Computed values

formula  space group  system  theory  result
Nb4Fe4Si7  I4/mmm  -  r²SCAN  largest atomic magnetic moment 1.62 μB; magnetic polarization J 0.00 T; magnitude of the spin polarisation P at the Fermi energy 0.00 %; min(E_non-FM) − EFM -23 meV per magnetic atom
BaSrO4  Cmmm  -  MACE-MPA-0 (machine-learned potential)  atomic volume 16.2 A^3/atom
La-Pd-Zn-Ga compound LaPdZn2Ga  No. 44  -  r²SCAN  average partial charge on lanthanum by Bader partitioning 1.55 e; average partial charge on palladium by Bader partitioning -0.87 e; average partial charge on zinc by Bader partitioning -0.21 e; average partial charge on gallium by Bader partitioning -0.26 e
Hf2ZnN  Cmcm  (001) surface  r²SCAN  surface energy γ 1.79 J m⁻²